RbAu3NI (P3m1)
functional: DFT (PBEsol)
unit cell volume (Z = 1): 170.0 Å³

Ni3Si4 (C2/m)
functional: r2SCAN meta-GGA
unit cell volume (14 atoms): 174.9 Å³

Sn2C3 (R3m)
functional: DFT (PBEsol)
unit cell volume (hexagonal axes): 419.8 Å³
number of formula units Z: 6

Sr3Be4Si4B4O21 (P21)
functional: r2SCAN meta-GGA
unit cell volume (72 atoms): 708.5 Å³